- Sr2CoSbO6 (I4/m): r²SCAN-L (remark: not the ground state) unit cell volume (20 atoms) 251.8 Å³
- Ge2Au2Te5 (P-3m1): rev-vdW-DF2 conventional cell volume (9 atoms) 231.5 Å³
- Cs2Hg3Ge2S8 (P-1): hybrid DFT (HSE06) unit-cell volume 459.0 Å³, number of formula units Z 1, volume per atom 30.60 Å³
- Cs2CeIBr5 (Cm): hybrid DFT (HSE06) unit cell volume 748.7 Å³, number of formula units Z 2, volume per atom 41.60 Å³
- Pb3SrO4 (Cmmm): DFT (PBEsol) unit cell volume 275.8 Å³, number of atoms in the cell 16
- PdNiIn2 (Fm-3m): DFT (r2SCAN) volume of the conventional unit cell (Z = 4) 261.9 Å³
- AlB3Sb4 (P-43m): revTPSS volume of the unit cell 166.4 Å³, number of formula units Z 1, volume per atom 20.81 Å³
- Cu3Al5 (P2/m): vdW-DF2 unit-cell volume (Z = 1) 122.9 Å³
- CsCl-type VFe: DFT (r2SCAN) (remark: doubtful) conventional cell volume (Z = 1) 25.91 Å³
- CuInSn (I4mm): PET-OMat-S (machine-learned potential) cell volume 128.2 Å³, number of atoms in the cell 6, volume per atom 21.37 Å³
- L21 TiNi2Sn: MACE-MPA-0 (machine-learned potential) cell volume V 228.3 Å³, number of atoms in the cell 16
- Y2Al5N7 (R-3m): DFT (PBEsol) unit cell volume (hexagonal axes) 419.2 Å³, number of formula units Z 3
- PtNiGeSi (P21/m): PET-MAD-S 1.6 (machine-learned potential) cell volume V 114.0 Å³, number of atoms in the cell 8
- Al3Cu4 (I4/mmm): DFT (PBEsol) unit cell volume 178.4 Å³, number of formula units Z 2
- HgCo2O4 (Fd-3m): DFT (r2SCAN) unit cell volume (Z = 8) 595.3 Å³, volume per atom 10.63 Å³
- LuScNb2Si2 (Ima2): DFT (r2SCAN) unit cell volume (Z = 8) 916.5 Å³
- V12SnAs3 (Fm-3): PET-MAD-S 1.6 (machine-learned potential) cell volume V 866.3 Å³, number of atoms in the cell 64
- ZrTaGa4 (P6/mmm): DFT (r2SCAN) cell volume V 100.0 Å³, number of atoms in the cell 6
- NaH (Fm-3m): vdW-DF-cx unit cell volume 116.2 Å³, number of atoms in the cell 8
- Hf2NbGe (P4/mmm): DFT (r2SCAN) conventional cell volume 75.35 Å³, number of atoms in the cell 4
- CsSc3Th2S6 (P-3m1): DFT (r2SCAN) volume of the conventional unit cell (Z = 1) 265.7 Å³
- CsLiS (P-6m2): DFT-LDA unit-cell volume (Z = 1) 76.35 Å³
- SrSi4O9 (P321): DFT (r2SCAN) volume of the conventional unit cell 472.5 Å³, number of formula units Z 3
- Pd7Sn3 (C2/m): DFT (PBEsol) cell volume V (20 atoms) 322.6 Å³